First-principles data

K2AgTaTe4 (Fddd) was studied in r²SCAN+rVV10, where its main component Vzz of the EFG tensor at Ta equals -4.92 ×10²¹ V/m², its EFG asymmetry parameter η at the Ta site equals 0.02, its size of the Ta NMR quadrupolar coupling CQ equals 377 MHz, its position of the highest-frequency peak in the tantalum NQR spectrum equals 80.8 MHz, its main component Vzz of the EFG tensor at Te equals 14.7 ×10²¹ V/m² and its EFG asymmetry parameter η at the Te site equals 0.30.
Within r²SCAN+rVV10, Ba4SnTe5 (I4/mmm, tetragonal) is found to have a main component Vzz of the EFG tensor at Sn of -3.54 ×10²¹ V/m² and an EFG asymmetry parameter η at the Sn site of 0.00.
Within r²SCAN, MgIrSi2 (Cmcm, orthorhombic) is found to have a main component Vzz of the EFG tensor at Mg of 3.14 ×10²¹ V/m², an EFG asymmetry parameter η at the Mg site of 0.97, a size of the Mg NMR quadrupolar coupling CQ of 15.1 MHz, a position of the highest-frequency peak in the magnesium NQR spectrum of 4.02 MHz, a main component Vzz of the EFG tensor at Si of 3.01 ×10²¹ V/m² and an EFG asymmetry parameter η at the Si site of 0.31.
Within r²SCAN, Zr2CrNiIr2Al2 (P-4m2, tetragonal) is found to have a main component Vzz of the EFG tensor at Zr of -2.59 ×10²¹ V/m², an EFG asymmetry parameter η at the Zr site of 0.18, a size of the Zr NMR quadrupolar coupling CQ of 11.0 MHz, a position of the highest-frequency peak in the zirconium NQR spectrum of 3.28 MHz, a main component Vzz of the EFG tensor at Cr of 0.52 ×10²¹ V/m² and an EFG asymmetry parameter η at the Cr site of 0.00.